compound  space group  experiment  functional  heat capacity at constant pressure at 300 K by r2SCAN [J/(mol K)]
δ′-niobium mononitride (NbN)  -  NbN (phase not stated): heat capacity = 10.41 cal/(mol K) (293 K)  r2SCAN, quasi-harmonic to first order, at constant pressure, with the electrons' part, if any  37.6
LaEu3Pd4  Im-3m  -  r2SCAN, quasi-harmonic to first order, at constant pressure, with the electrons' part, if any  208.0
strontium zinc oxide (SrZnO2)  Pnma  -  r2SCAN, quasi-harmonic to first order, at constant pressure, with the electrons' part, if any  86.4
Sr$_{2}$TiNbO$_{6}$  I4/m  -  r2SCAN, quasi-harmonic to first order, at constant pressure  207
SrBiO$_{2}$I  Cmcm  -  r2SCAN, quasi-harmonic to first order, at constant pressure  113.0
DyPdGa  Pnma  -  r2SCAN, quasi-harmonic to first order, at constant pressure, with the electrons' part, if any  75.3
MgPd$_{6}$SnB  F-43m  -  r2SCAN, quasi-harmonic to first order, at constant pressure, with the electrons' part, if any  215.1
RbLaO$_{2}$  R-3m  -  r2SCAN, quasi-harmonic to first order, at constant pressure  92.4
zircon thorium germanate (ThGeO4)  -  -  r2SCAN, quasi-harmonic to first order, at constant pressure  114.6
zirconium monogermanide (ZrGe)  Fm-3m  -  r2SCAN+rVV10, quasi-harmonic to first order, at constant pressure  47.4
LiTlTe  P4/nmm  -  r2SCAN+rVV10, quasi-harmonic to first order, at constant pressure, with the electrons' part, if any  73.5
PrNi$_{2}$Pt$_{3}$  P6/mmm  -  r2SCAN, quasi-harmonic to first order, at constant pressure, with the electrons' part, if any  148.8